Computed values

r²SCAN+D4, with independent particles run on Bi2TeSe5 (space group #63) finished: extinction coefficient k of the film at 365 nm = 2.32, film n at 365 nm = 2.46
r²SCAN+U with the gap of HSE06, with independent particles run on Ba3Mo2O7 (space group #139) finished: extinction coefficient k of the film at 365 nm = 0.39, film n at 365 nm = 2.20